Simulation summary

| compound | symmetry | system | functional | calculated VBM–CBM gap [eV] |
|---|---|---|---|---|
| trigonal Hg4SeTe3 | P3m1 | on the lattice of Hg4STe3 | DFT (LDA) | 0.00 |
| monoclinic LaO9Sc3Y2 | Cm | - | evGW@r²SCAN | 5.78 |
| Mg4Ru2IrAu | C2/m | - | DFT-HSE06 | 0.00 |
| rhombohedral LaO6Pb2Ta | R-3 | - | DFT-HSE06 | 3.96 |
| monoclinic Br8Na2Pb3 | C2/m | - | DFT-HSE06 | 3.81 |
| AgAsO3 | R-3 | - | DFT-HSE06 | 2.21 |
| monoclinic GaN6Sc5 | C2/m | +3% biaxial strain in the (001) plane, other dimensions held | GW (G₀W₀@PBEsol) | 1.50 |
| orthorhombic MoNb2Ti | Cmm2 | on the lattice of Nb2WMo | DFT-HSE06 | 0.00 |
| TlTeS3 | C2/m | - | DFT-HSE06 | 0.88 |
| monoclinic Bi2LaSe12Sr2Y3 | Pc | - | DFT-r2SCAN | 2.18 |
| rhombohedral Li3N4O12Rb | R32 | - | DFT-HSE06 | 4.74 |
| trigonal GeO6SrTe | P312 | - | DFT-HSE06 | 5.19 |